| Crystal | Symmetry | System | Theory | Remark | Result |
|---|---|---|---|---|---|
| CaTaN2 | P63/mmc | - | r2SCAN+rVV10 | - | mean atomic volume 11.9 A^3/atom |
| Pb2SnF6 | Pcc2 | - | r2SCAN+rVV10 | - | mean atomic volume 16.5 A^3/atom |
| CsScS2 | P63/mmc, no. 194 | - | G0W0@r2SCAN (with r2SCAN's spin-orbit coupling added) | - | calculated smallest direct gap from G0W0 with spin-orbit coupling 4.18 eV; calculated difference between the direct and fundamental band gaps (G0W0+SOC) 0.91 eV |
| AuCu3-type YIn3 | Pm-3m | - | DFT (PBEsol) | - | resistivity of a square wire of width 8 nm at 300 K 27.9 μΩ-cm |
| WS2 with Ta impurities at 10^19.4 cm⁻³, grown at 1100 °C under conditions corresponding to 0.6 on a scale from anion-poor (0) to anion-rich (1) | - | - | r2SCAN | in holes, at the solubility limit | log10 of the doping limit per cubic centimeter 20.82 |
| Li2GeMoO6 | R-3, no. 148 | - | DFT (PBEsol) | - | formation energy from the elements -2.01 eV atom⁻¹ |
| TaWTe4 | Pm, no. 6 | wavelength: 633, thickness: 10 | r2SCAN, from the optical spectrum | - | ωp,intra 1.83 eV |
| TiB2 | P6/mmm | on the lattice of ZrB2 | PET-OMAD-S (machine-learned potential) | - | min. optical phonon freq. at Γ (imag. as negative) 366.0 cm⁻¹ |